DFT results

Ce2UO5 in R-3m was studied in r2SCAN+U (remark: the magnetic order is undecided), where its magnetic moment per atom equals 0.5 μB per atom.

Within r2SCAN+rVV10, KBrCl2 in Pbca is found to have a V/N of 29 Å^3/atom.

Cs2Pt in P63/mmc was studied in r2SCAN+rVV10, where its crystal density equals 7.08 g/cm^3 and its atomisation energy per atom equals 2.65 eV per atom.

Li5Hg3 in R-3m was studied in r2SCAN, for the best-conducting or the mean polarisation, where its lowest plasmon resonance energy (max-conductivity or avg. polarization) equals 5.82 eV.

Within r2SCAN, Cs2Te in Fm-3m is found to have a crystal density of 3.63 g/cm^3, a formation energy ΔEcp relative to the most competing phases of -167 meV per atom and an atomisation energy per atom of 2.45 eV per atom. Measurements on Cs2Te (Pnma) find a density of 4.3 g/cm³ (pycnometric).

MgCN2 in R-3m was studied in r2SCAN, where its directionally averaged hole effective mass (harmonic mean) equals 1.168 m0.

Within r2SCAN, Mg2Pt3Al in P4/mmm is found to have a crystal density of 12.09 g/cm^3, an atomisation energy per atom of 5.00 eV per atom and a DOS at the Fermi level of 0.27 per eV per atom.

Within SevenNet-l3i5 (machine-learned potential), SiSn in R-3m is found to have a formation energy per atom of 0.2 eV per atom.